DFT results

Task: estimate the DFT-HSE06 result for Ba2AuP (space group R3m).
Answer: unit-cell volume (hexagonal axes, 12 atoms) 451.2 Å³

Task: estimate the DFT-HSE06 result for TaRhCoCu (space group F-43m).
Answer: unit cell volume 211.3 Å³ and number of formula units Z 4

Task: estimate the DFT-r2SCAN result for Lu2NiPd (space group P4/mmm).
Answer: unit cell volume 150.2 Å³ and number of formula units Z 2

Q: What does DFT-r2SCAN give for EuB2O4 (space group Pbcn)?
A: The unit-cell volume is 341.6 Å³ and the number of formula units Z is 4.

Q: What does PET-OMAD-S (machine-learned potential) give for RbK5P2 (space group P3m1)?
A: The cell volume is 279.5 Å³ and the number of formula units Z is 1.

Q: What does r2SCAN0+SOC give for Ba4SbBiO (space group I4mm)?
A: The cell volume V (14 atoms) is 518.4 Å³.

Q: What does DFT-PBEsol give for BaPtSn (space group P-6m2)?
A: The volume of the conventional unit cell (Z = 1) is 86.02 Å³.

Q: What does rev-vdW-DF2 give for PbGeO2 (space group P4/nmm)?
A: The volume of the unit cell is 141.0 Å³ and the number of atoms in the cell is 8.

Q: What does PET-OMAD-S (machine-learned potential) give for Nb5Ru3 (space group P4/mmm)?
A: The cell volume is 128.3 Å³ and the number of atoms in the cell is 8.

Q: What does DFT-PBE give for CaCuBi (space group P63/mmc)?
A: The volume of the unit cell (6 atoms) is 152.3 Å³ and the volume per atom is 25.39 Å³.

Task: estimate the DFT-PBEsol result for MoRuCoAl (space group Pmmm).
Answer: unit cell volume 53.02 Å³ and number of atoms in the cell 4

Q: What does DFT-PBEsol give for YSc2Al2N5 (space group C2/m)?
A: The cell volume V (40 atoms) is 430.2 Å³ and the volume per atom is 10.75 Å³.

Q: What does DFT-r2SCAN give for ZnCoP2O7 (space group P1)?
A: The unit cell volume (Z = 1) is 119.3 Å³ and the volume per atom is 10.85 Å³.

Q: What does DFT-r2SCAN give for Ti6Sn7O26 (space group P-42_1m)?
A: The unit-cell volume (78 atoms) is 882.2 Å³ and the volume per atom is 11.31 Å³.

Q: What does DFT-PBEsol give for Mg3CdO4 (space group R-3m)?
A: The volume of the conventional unit cell (hexagonal axes) is 492.3 Å³ and the number of formula units Z is 6.

Q: What does r2SCANh give for Cs2HgSiTe4 (space group I-42m)?
A: The volume of the unit cell is 625.1 Å³ and the number of atoms in the cell is 16.

Q: What does DFT-r2SCAN give for CaHf4N6 (space group C2/m)?
A: The cell volume is 301.6 Å³, the number of formula units Z is 2 and the volume per atom is 13.71 Å³.

Q: What does DFT-r2SCAN give for IrSb6O12 (space group R-3)?
A: The conventional cell volume (hexagonal axes, Z = 3) is 906.3 Å³.

Task: estimate the MACE-MPA-0 (machine-learned potential) result for InS2 (space group P-3m1).
Answer: unit cell volume (Z = 1) 66.26 Å³

Task: estimate the DFT-PBEsol result for BaSrZr2O6 (space group Amm2).
Answer: unit cell volume 288.6 Å³ and number of formula units Z 2

Q: What does SevenNet-l3i5 (machine-learned potential) give for Hf5MoCo4 (space group P4/mmm)?
A: The unit-cell volume (10 atoms) is 162.8 Å³ and the volume per atom is 16.28 Å³.

Task: estimate the DFT-PBEsol result for GdSbO4 (space group P2/c).
Answer: volume of the unit cell 153.4 Å³ and number of formula units Z 2

Q: What does TM give for NbMoSi4C6 (space group P3m1)?
A: The cell volume V (Z = 1) is 135.4 Å³.

Q: What does DFT-r2SCAN give for Nb4Au (space group Fmmm)?
A: The unit cell volume (Z = 4) is 354.8 Å³.